ordered Mg0.75Zn0.25O (P4/mmm, #123) was studied in r2SCAN, where its band gap energy Eg at room temperature (r2SCAN) equals 2.79 eV.